DFT results

Q: What does DFT (r2SCAN) give for NbFe2B4 in Immm?
A: The unscreened plasma energy of the conduction electrons is 3.14 eV, the energy of the lowest-lying plasmon is 23.85 eV, the solar absorptance αs (opaque) is 45 %, the light transmittance τv of a 10 nm layer is 21 % and the mean interband ε″ (800–2500 nm) is 36.

Task: estimate the DFT (r2SCAN) result for Sr3Ni4Si4 in Immm.
Answer: unscreened plasma energy of the conduction electrons 3.45 eV, unscreened plasma energy (minimum over polarisation directions) 2.14 eV, energy of the lowest-lying plasmon 13.80 eV, localised surface plasmon Q factor (−ε1/ε2) for 633 nm light 0.34, solar absorptance αs (opaque) 42 % and light transmittance τv of a 10 nm layer 40 %

Q: What does DFT (r2SCAN) give for SrPd7Bi2P2 in C2/m?
A: The unscreened plasma energy of the conduction electrons is 3.71 eV, the unscreened plasma energy (minimum over polarisation directions) is 2.82 eV, the energy of the lowest-lying plasmon is 12.40 eV, the localised surface plasmon Q factor (−ε1/ε2) for 633 nm light is 0.02, the solar absorptance αs (opaque) is 44 % and the light transmittance τv of a 10 nm layer is 31 %.

Task: estimate the DFT (r2SCAN) result for CrPt6Ga in P4/mmm.
Answer: unscreened plasma energy of the conduction electrons 4.74 eV, unscreened plasma energy (minimum over polarisation directions) 4.51 eV, energy of the lowest-lying plasmon 21.90 eV, localised surface plasmon Q factor (−ε1/ε2) for 633 nm light 0.08, solar absorptance αs (opaque) 36 % and light transmittance τv of a 10 nm layer 16 %

Q: What does DFT (r2SCAN) give for SrAg2GaS4 in I-42m?
A: The unscreened plasma energy of the conduction electrons is 2.16 eV, the unscreened plasma energy (minimum over polarisation directions) is 1.56 eV, the energy of the lowest-lying plasmon is 1.20 eV, the width Δ(ħω) of the transparency band above the plasmon is 0.00 eV, the solar absorptance αs (opaque) is 78 % and the light transmittance τv of a 10 nm layer is 78 %.

Q: What does DFT (r2SCAN) give for Rh2NbSn in I4/mmm?
A: The unscreened plasma energy of the conduction electrons is 3.70 eV, the unscreened plasma energy (minimum over polarisation directions) is 3.46 eV, the energy of the lowest-lying plasmon is 13.96 eV, the solar absorptance αs (opaque) is 47 %, the light transmittance τv of a 10 nm layer is 19 % and the hyperbolic bandwidth is 0.00 eV.

Task: estimate the DFT (r2SCAN) result for MgAu4Zn5 in C2/m.
Answer: unscreened plasma energy of the conduction electrons 7.61 eV, unscreened plasma energy (minimum over polarisation directions) 7.20 eV, energy of the lowest-lying plasmon 11.71 eV, localised surface plasmon Q factor (−ε1/ε2) for 633 nm light 1.1, solar absorptance αs (opaque) 19 % and light transmittance τv of a 10 nm layer 19 %

Task: estimate the DFT (r2SCAN) result for Ti2NbSi2 in P4/mbm.
Answer: unscreened plasma energy of the conduction electrons 3.50 eV, unscreened plasma energy (minimum over polarisation directions) 3.29 eV, energy of the lowest-lying plasmon 19.16 eV, solar absorptance αs (opaque) 45 %, light transmittance τv of a 10 nm layer 24 % and hyperbolic bandwidth 0.00 eV

Q: What does DFT (r2SCAN) give for Y3CS2 in C2/m?
A: The unscreened plasma energy of the conduction electrons is 4.15 eV, the unscreened plasma energy (minimum over polarisation directions) is 3.70 eV, the energy of the lowest-lying plasmon is 1.55 eV, the width Δ(ħω) of the transparency band above the plasmon is 0.34 eV, the solar absorptance αs (opaque) is 60 % and the light transmittance τv of a 10 nm layer is 64 %.

Task: estimate the DFT (r2SCAN) result for Sc3Cu2In3 in P-62m.
Answer: unscreened plasma energy of the conduction electrons 4.13 eV, unscreened plasma energy (minimum over polarisation directions) 3.17 eV, energy of the lowest-lying plasmon 12.90 eV, localised surface plasmon Q factor (−ε1/ε2) for 633 nm light 0.13, solar absorptance αs (opaque) 41 % and light transmittance τv of a 10 nm layer 28 %

Q: What does DFT (r2SCAN) give for Y2ReC2 in Pnma?
A: The unscreened plasma energy of the conduction electrons is 2.61 eV, the unscreened plasma energy (minimum over polarisation directions) is 2.20 eV, the solar absorptance αs (opaque) is 55 %, the light transmittance τv of a 10 nm layer is 34 % and the mean interband ε″ (800–2500 nm) is 17.

Task: estimate the DFT (r2SCAN) result for Ti5Nb2 in C2/c.
Answer: unscreened plasma energy of the conduction electrons 2.73 eV, unscreened plasma energy (minimum over polarisation directions) 2.64 eV, energy of the lowest-lying plasmon 9.93 eV, localised surface plasmon Q factor (−ε1/ε2) for 633 nm light 0.08, solar absorptance αs (opaque) 37 % and light transmittance τv of a 10 nm layer 17 %

Q: What does DFT (r2SCAN) give for HfTiAl6 in P4/mmm?
A: The unscreened plasma energy of the conduction electrons is 6.39 eV, the energy of the lowest-lying plasmon is 16.68 eV, the solar absorptance αs (opaque) is 38 %, the light transmittance τv of a 10 nm layer is 27 %, the hyperbolic bandwidth is 0.00 eV and the mean interband ε″ (800–2500 nm) is 28.

Task: estimate the DFT (r2SCAN) result for NbPd2Pt2 in C2/m.
Answer: unscreened plasma energy of the conduction electrons 3.75 eV, unscreened plasma energy (minimum over polarisation directions) 3.54 eV, solar absorptance αs (opaque) 38 %, light transmittance τv of a 10 nm layer 11 %, hyperbolic bandwidth 0.00 eV and mean interband ε″ (800–2500 nm) 48

Q: What does DFT (r2SCAN) give for LaMgCuSn2 in I-4m2?
A: The unscreened plasma energy of the conduction electrons is 3.29 eV, the unscreened plasma energy (minimum over polarisation directions) is 2.88 eV, the energy of the lowest-lying plasmon is 12.83 eV, the solar absorptance αs (opaque) is 47 %, the light transmittance τv of a 10 nm layer is 22 % and the hyperbolic bandwidth is 0.00 eV.

Task: estimate the DFT (r2SCAN) result for Sr2CuAu in P2_1/m.
Answer: unscreened plasma energy of the conduction electrons 4.15 eV, unscreened plasma energy (minimum over polarisation directions) 3.28 eV, energy of the lowest-lying plasmon 4.95 eV, width Δ(ħω) of the transparency band above the plasmon 0.00 eV, localised surface plasmon Q factor (−ε1/ε2) for 633 nm light 0.29 and solar absorptance αs (opaque) 40 %